Computed values

When Ca$_5$Cu$_2$H$_{14}$ (I4/mmm) is calculated with DFT (PBEsol), the total magnetic moment is 0.00 μB/formula unit.

When CrZrTe$_4$ (P2/m) is calculated with r²SCAN+rVV10 (remark: the magnetic order is undecided), the total magnetic moment is 2.62 μB/formula unit.

When Fe$_6$CdGe$_6$ (P6/mmm) is calculated with r2SCAN meta-GGA, the total magnetic moment is 0.00 μB/formula unit.

When YNb4TcRu4 (P4/mmm) is calculated with r2SCAN meta-GGA (remark: the magnetic order is undecided), the total magnetic moment is 0.8 μB/formula unit.

When Al$_4$Sb$_3$Te (I-42m) is calculated with r2SCAN meta-GGA, the total magnetic moment is 0.00 μB/formula unit.

When tetragonal dimanganese boride is calculated with r2SCAN meta-GGA, the total magnetic moment is 0.07 μB/formula unit.

When LuPtIn (Pnma) is calculated with r2SCAN meta-GGA, the total magnetic moment is 0.00 μB/formula unit.

When CdAlSbSe (R3m) is calculated with r2SCAN meta-GGA, the total magnetic moment is 0.00 μB/formula unit.